DFT results

When a F substitutional on Se in BiAl₂Se₄ (bismuth aluminum selenide) [P4/nnc] (at the defect's most favorable μ limit) is calculated with r2SCAN+rVV10 with HSE06 band edges (remark: further charges may be stable), the defect formation energy ΔH_D,q (q = +1, E_F = E_V) is -0.09 eV, the defect formation energy ΔH_D,q (q = 0, E_F = E_V) is 1.99 eV and the defect formation energy ΔH_D,q (q = -1, E_F = E_V) is 3.91 eV.
We ran r2SCAN with HSE06 band edges on a Bi vacancy in Sr₂Bi₂O₂Se₃ [C2/m] (at the defect's most favorable μ limit) (remark: further charges may be stable) and found that its defect formation energy ΔH_D,q (q = +3, E_F = E_V) is 1.41 eV, its defect formation energy ΔH_D,q (q = +1, E_F = E_V) is 1.39 eV, its defect formation energy ΔH_D,q (q = -1, E_F = E_V) is 2.48 eV, its defect formation energy ΔH_D,q (q = -2, E_F = E_V) is 2.92 eV and its defect formation energy ΔH_D,q (q = -3, E_F = E_V) is 3.58 eV.
When an O-on-Cl antisite in calcium hydroxide chloride (Ca(OH)Cl) [P6₃mc] (at the defect's most favorable μ limit) is calculated with r2SCAN with HSE06 band edges, the defect formation energy ΔH_D,q (q = 0, E_F = E_V) is 1.75 eV and the defect formation energy ΔH_D,q (q = -1, E_F = E_V) is 4.09 eV.
When Cu on V's site in RbCu2VS4 [Ama2] (in the growth that favours it most) is calculated with r2SCAN with HSE06 band edges, the defect formation energy ΔH_D,q (q = -2, E_F = E_V) is 4.07 eV, the defect formation energy ΔH_D,q (q = -3, E_F = E_V) is 6.41 eV and the defect formation energy ΔH_D,q (q = -4, E_F = E_V) is 9.11 eV.